Simulation summary

[r²SCAN] nickel(II) selenite (Pnma), -3% biaxial strain in the (001) plane (remark: not the ground state): largest local spin magnetic moment μ_spin = 1.694 μ_B, total energy per atom referenced to zero strain = 12.28 meV per atom, average in-plane stress (σxx + σyy)/2 (tensile > 0) = -6.248 GPa [lab value: unstrained NiSeO3 (perovskite, Pnma): ordered moment 2.11 μB (for Ni, 2.3 K, neutron powder diffraction)]
[r²SCAN] Pr2O2Se (P-3m1): clamped-ion dielectric permittivity ε(∞) = 5.20, phonon contribution to the static permittivity = 8.55, refractive index (RI) = 2.28, linear birefringence = 0.015, sub-gap reflectivity R = 0.152, electronic dipole polarizability = 14.0 Å³ per formula unit
[r2SCAN+rVV10 shifted to the HSE06 gap] C26H26BrN3O3 (P1): real part of the refractive index at 589 nm with the electric field 49° off the a axis = 1.58, refractive index at 589 nm at 41° to the c axis = 1.87, n(589 nm) at 24° from the b axis = 1.99
[r2SCAN+rVV10] V3B4(001)/GaS(0001) stack (remark: this method failed a lab check: work of separation): interfacial work of separation = 1.50 J/m2
[r²SCAN] LaY2Cu2Al7 (R-3m): B0 = 92 GPa
[HSE] BaP3 (C2/m), interstitial H: ε(0/+) − Ev = 1.14 eV, Ec − ε(0/+) = 0.03 eV
[r²SCAN] Ag2As2O7 (C2/c): electric field gradient Vzz at Ag = -6.14 ×10²¹ V/m², (Vxx − Vyy)/Vzz at the Ag site = 0.70, electric field gradient Vzz at As = 11.2 ×10²¹ V/m², (Vxx − Vyy)/Vzz at the As site = 0.62, magnitude of the As quadrupole coupling constant = 84.2 MHz, max. NQR freq. (As) = 44.7 MHz
[BEEF-vdW] TaTi4S6Se4 (P3m1) (remark: doubtful: it includes the strain energy of another functional's geometry): E_f = -1.18 eV atom⁻¹
[r2SCAN with spin–orbit coupling] mercury(II) hydroxide nitrate (P2_1/c), electrons: maximum power factor per unit relaxation time (PF/τ) at 300 K = 3.5 ×10¹⁰ W/(m K² s), maximum power factor per unit relaxation time (PF/τ) at 600 K = 9.5 ×10¹⁰ W/(m K² s), maximum power factor per unit relaxation time (PF/τ) at 900 K = 17 ×10¹⁰ W/(m K² s)
[r²SCAN] Ca3Zn2Sn4(010) surface (C2/m), top layer Ca3Zn2Sn4, then Ca3Zn2Sn4: mean tensile surface stress (τ11 + τ22)/2 = 1.3 N/m
[LDA] Ba2SCl2 (P-3m1): E_f = -2.52 eV atom⁻¹
[HSE06 with spin–orbit coupling] MgTiN2 (R-3m), electrons: Seebeck coefficient at 300 K and a carrier concentration of 1e+18 cm⁻³ = -516 μV K⁻¹, Seebeck coefficient at 300 K and a carrier concentration of 1e+19 cm⁻³ = -320 μV K⁻¹, Seebeck coefficient at 300 K and a carrier concentration of 1e+20 cm⁻³ = -141 μV K⁻¹, Seebeck coefficient at 300 K and a carrier concentration of 1e+21 cm⁻³ = -38 μV K⁻¹